{"formula": "orthorhombic Cr7C3", "xc": "RPBE", "spin magnetic moment of Cr [μ_B]": 0.00}